DFT results

trigonal Mo3NbS7Se (#156); r²SCAN+D3(BJ); E_f -1.07 eV/atom
hexagonal InTi2C (#194); r2SCAN; E_f -0.80 eV/atom